Computed values

yttrium gallium garnet (Y₃Ga₅O₁₂), point defect Mg_Y
functional: HSE06
remark: further charges may be stable
(+/0) level relative to the valence band maximum: 0.17 eV
(+/0) level's depth below the conduction band minimum: 5.18 eV
(0/-) level relative to the valence band maximum: 0.99 eV
(0/-) level's depth below the conduction band minimum: 4.36 eV

Ba₂HfS₄(001) (I4/mmm) with a RbBr(100) (Fm3̄m) overlayer
functional: r2SCAN+rVV10
interfacial work of separation: 0.555 J/m2
minimum distance across the interface d_min: 3.17 Å
interface dipole barrier: -0.808 eV

PdTeIBr (space group P1̄)
functional: r2SCAN+rVV10
electron occupation of the 5p subshell per iodine atom: 5.2
I 5p-band center vs. VBM (occupied states): -2.71 eV
electron occupation of the 4p subshell per bromine atom: 5.3
Br 4p-band center vs. VBM (occupied states): -2.49 eV

Ca₂CuAuN (space group P4/mmm)
functional: PBEsol
remark: doubtful
ρ(300 K): 15.5 μΩ-cm